DFT results

[DFT-PBEsol] monoclinic K2SrCdNiS4 [Cm, No. 8] (remark: another spin order may be lower): magnetic moment per formula unit = 1.96 μB